Compound & Space group & Method & Density ρ [g/cc] & Decomposition energy ΔE_d (compound minus competing phases) [meV atom⁻¹] \\
\hline
Na5Bi2H (sodium bismuth hydride) & Cm, #8 & r²SCAN & 3.94 & 49 \\